Simulation summary

Task: estimate the HSE06 result for the Cu interstitial (Cu_i) in a-W25O75 (averaged over sites) (remark: this method missed its lab check; a learned potential made the glass; only 1 of 6 sites gave a value).
Answer: vertical level above valence band (charge 0 to +1) 2.20 eV and vertical level below conduction band (charge 0 to +1) 1.39 eV

Task: estimate the r2SCAN+rVV10 result for S2Sb (P21).
Answer: energy above hull 21 meV/atom, cohesive energy 3.23 eV/atom, density 4.28 g/cm³ and formation energy with spin-orbit coupling -0.237 eV/atom

Q: What does r2SCAN give for BaAg6In6 (Immm)?
A: The states at the Fermi level is 0.31 per eV per atom.

Q: What does r2SCAN give for B2CoCr2 (Immm)?
A: The mean interband ε2 from 800 to 2500 nm is 51.

Q: What does r2SCAN+rVV10 give for C14H9BrN2 (P21)?
A: The electrons per atom (filled shells, Br 4p) is 5.0 and the band centre from the valence band top (filled shells, Br 4p) is -2.39 eV.

Q: What does r2SCAN+rVV10 give for Na3Sb (0001) (P63/mmc) on a MgTiO3 (0001) (R-3) substrate?
A: The work of separation is 1.51 J/m², the shortest distance across is 2.35 Å and the interface dipole is -0.0924 eV.

Task: estimate the PBEsol result for strontium indate (Ama2) (ε_biax = +1.5% in the (001) plane).
Answer: mean electron mass 0.30 electron masses

Q: What does HSE06 with spin–orbit coupling give for positive charge carriers (holes) in luzonite-type In0.25Ga0.75As?
A: The highest power factor over relaxation time (with a coefficient of at least 100 microvolt per K, 300 K) is 5.8 ×10¹⁰ W/(m K² s) and the highest power factor over relaxation time (with a coefficient of at least 100 microvolt per K, 600 K) is 24 ×10¹⁰ W/(m K² s).